Simulation summary

crystal  symmetry  method  result
C1 Mg1 Sc2  R-3m  r2SCAN  cell volume V (hexagonal axes, Z = 6) 470.6 Å³
AuAg2S2  I4/mmm  PET-OMat-S (machine-learned potential)  unit cell volume (Z = 2) 216.5 Å³; volume per atom 21.65 Å³
KVCl6  F-43m  PET-MAD-S 1.6 (machine-learned potential)  unit-cell volume (32 atoms) 906.4 Å³
O3 Sr4  P-43m  vdW-DF-C09  volume of the unit cell (7 atoms) 178.4 Å³
Cu2ZrTe3  C2/m  HSEsol  conventional cell volume 586.8 Å³; number of formula units Z 4
weberite-type Na2NiInF7  Pnma  r2SCAN+U  unit cell volume 558.8 Å³; number of formula units Z 4
At3 Ba4 Cl1 H4  I4mm  optB86b-vdW  volume of the conventional unit cell 685.5 Å³; number of atoms in the cell 24; volume per atom 28.56 Å³
Cs3CoO3(O2)  Immm  r2SCAN+U  cell volume (36 atoms) 853.9 Å³
C2H8CdI2N4S2  P21/c  rVV10  volume of the unit cell 1175 Å³; number of atoms in the cell 76
Ge1 Ir4 Pd4 Si3  I4mm  PET-OMat-S (machine-learned potential)  volume of the unit cell 370.7 Å³; number of formula units Z 2; volume per atom 15.45 Å³
CH3Cl  Cmc21  rVV10  cell volume (20 atoms) 225.8 Å³
Al1 Ga1 P1 Sb1  Cc  PBEsol  unit cell volume 386.2 Å³; number of formula units Z 4
Co2VGa  Fm-3m  r2SCAN  cell volume (Z = 4) 187.0 Å³
GeP (germanium monophosphide)  Fm-3m  r2SCAN+D4  unit cell volume (Z = 4) 134.7 Å³
chalcopyrite zinc tin diphosphide  I-42d  PBE  unit cell volume 371.8 Å³; number of atoms in the cell 16
MgAgSb (magnesium silver antimonide)  F-43m  PBEsol  volume of the conventional unit cell (Z = 4) 271.0 Å³; volume per atom 22.58 Å³